{"compound": "tetragonal PdHfMg", "space_group": "P4/nmm, no. 129", "method": "r2SCAN meta-GGA", "lowest optical phonon at the zone centre (negative if imaginary) [cm⁻¹]": 89.46}
{"compound": "TaPd2Pt", "space_group": "I-4m2", "method": "r2SCAN meta-GGA", "remark": "metallic, and in good metals electrons carry most of the heat", "bulk over shear modulus": 2.42, "longitudinal sound speed [km/s]": 4.94, "transverse sound speed [km/s]": 2.55, "mean sound speed [km/s]": 2.86, "Debye temperature [K]": 342, "minimum lattice thermal conductivity [W/(m K)]": 0.91}
{"compound": "La2PN", "space_group": "P2/c", "method": "r2SCAN meta-GGA", "rms displacement at 298 K (N, a) [Å]": 0.109, "rms displacement at 298 K (N, b) [Å]": 0.111, "rms displacement at 298 K (N, c) [Å]": 0.096}
{"compound": "monoclinic rubidium hydrosulfide", "space_group": "P21/m, no. 11", "method": "DD-RSH-CAM", "calculated band gap [eV]": 5.92}
{"compound": "orthorhombic TaY3O7", "space_group": "Cmcm, no. 63", "method": "r2SCAN meta-GGA", "mean Bader charge (Y) [e]": 2.26, "mean Bader charge (Ta) [e]": 3.04, "mean Bader charge (O) [e]": -1.40}
{"compound": "triclinic Rb7GdFe6O34P8", "space_group": "P-1, no. 2", "method": "r²SCAN+U", "mean Bader charge (Rb) [e]": 0.90, "mean Bader charge (Gd) [e]": 2.30, "mean Bader charge (Fe) [e]": 1.98, "mean Bader charge (P) [e]": 3.88, "mean Bader charge (O) [e]": -1.51}
{"compound": "monoclinic ordered CdSe0.2Te0.8", "space_group": "Cm, no. 8", "method": "r2SCAN meta-GGA", "lattice constant a [Å]": 7.917, "lattice constant b [Å]": 22.90, "lattice constant c [Å]": 4.578}
{"compound": "NbPd2Au", "space_group": "Pmmn", "method": "r2SCAN meta-GGA", "resistivity times mean free path along worst axis [×10⁻¹⁶ Ω m²]": 27.7}
{"compound": "orthorhombic CoFeMn2P2", "space_group": "Pmc21, no. 26", "method": "r²SCAN+DMFT at 600 K with a fixed double counting", "magnetic ions' share of the states at the poorer edge of the gap by DMFT, taken as 0 if there is no gap or a wide band sets it [%]": 0.00}
{"compound": "triclinic Au7Ag4Pd", "space_group": "P-1, no. 2", "method": "r2SCAN meta-GGA", "calculated band gap [eV]": 0.00}
{"compound": "haydeeite (Cu3MgO6H6Cl2)", "method": "r²SCAN0", "formation energy [eV per atom]": -1.32}
{"compound": "ScNi4Au", "space_group": "F-43m", "method": "GGA-PBEsol", "volume [Å³ per atom]": 12.7}
{"compound": "NaIn3P2Te2", "space_group": "P-4m2", "method": "v2-sregTM", "calculated smallest direct gap [eV]": 0.751}
{"compound": "monoclinic GaCsSe2", "space_group": "C2/c, no. 15", "method": "HSE06 hybrid DFT", "calculated smallest direct gap [eV]": 3.540}
{"compound": "orthorhombic Si2Se", "space_group": "Cmcm, no. 63", "system": "conduction electrons", "method": "r²SCAN + SOC", "remark": "The undoped crystal's own electrons and holes change the coefficient by 10 μV/K or more up to 10¹⁹ per cm³ at 300 K, up to 10¹⁹ at 600 K and up to 10²⁰ at 900 K, and the second set's often at heavier doping and lower temperature too. Those values hang on the gap, and on giving electrons and holes the same relaxation time. r2SCAN usually makes a gap too narrow. HSE06 gives these bands a gap of 0.50 eV", "Seebeck coefficient at 300 K (doping 1e+18 per cm³) [μV/K]": -59, "Seebeck coefficient at 300 K (doping 1e+19 per cm³) [μV/K]": -197, "Seebeck coefficient at 300 K (doping 1e+20 per cm³) [μV/K]": -77}
{"compound": "greenockite (cadmium sulphide)", "system": "P_S", "method": "r²SCAN+rVV10 with HSE06 band edges", "remark": "further charges may be stable", "zero phonon line (electron capture at charge 0) [eV]": 1.37, "relaxation energy (electron capture at charge 0) [eV]": 0.23, "mean phonon energy (electron capture at charge 0) [meV]": 26, "lower bound on the Huang Rhys factor (electron capture at charge 0)": 8.9, "classical barrier to nonradiative capture (electron capture at charge 0) [eV]": 1.40, "emission peak if radiative (electron capture at charge 0) [eV]": 1.14}